Computed values

formula	space group	system	method	E_form at the VBM (q = +2) [eV]	E_form at the VBM (q = +1) [eV]	E_form at the VBM (q = 0) [eV]	E_form at the VBM (q = -1) [eV]	E_form at the VBM (q = -2) [eV]
cubic yttria	Ia-3	substitutional antimony impurity at the yttrium site (Sb_Y), 8a position (0, 0, 0), optimal growth conditions for forming this defect	r²SCAN with HSE06 band edges	-4.85	-1.30	1.49	6.28	10.67